full matrix elements in PBEsol, on HSE06's bands predicts that molybdenum(VI) oxide-II has a hole mobility from full matrix elements of 10 cm²/(V s).
full matrix elements in PBEsol, on HSE06's bands predicts that Mg2 N4 Si1 Sn1 [No. 121] has a hole mobility from full matrix elements of 23 cm²/(V s).
full matrix elements in PBEsol, on HSE06's bands predicts that rhombohedral indium(III) oxide has a hole mobility from full matrix elements of 3.5 cm²/(V s).